SevenNet-l3i5 (machine-learned potential) gives tetragonal LiMg14SbO16 (P4/mmm) a unit cell volume (32 atoms) of 323.5 Å³.

PBEsol gives hexagonal Nb4Cr3 (P6/mmm) a unit cell volume (Z = 1) of 105.4 Å³.

r2SCAN predicts that orthorhombic RbXeF5 (Imm2) has a unit cell volume (Z = 2) of 300.7 Å³.

r2SCAN gives Ca3Mg (Pm-3m) a unit cell volume of 147.5 Å³, a number of formula units Z of 1 and a volume per atom of 36.87 Å³.

r2SCAN predicts that AuCu5Sn6 (P-3m1) has a unit cell volume (Z = 1) of 232.2 Å³ and a volume per atom of 19.35 Å³.

HSE06 predicts that cubic Rb2GeF6 (Fm-3m) has a cell volume of 652.0 Å³ and a number of atoms in the cell of 36.

PBE gives cubic CoSe2 (Pa-3) a unit cell volume of 198.4 Å³ and a number of atoms in the cell of 12.

BEEF-vdW gives monoclinic Sc3NbFe4Co2Be2 (Cm) a cell volume of 321.4 Å³, a number of formula units Z of 2 and a volume per atom of 13.39 Å³.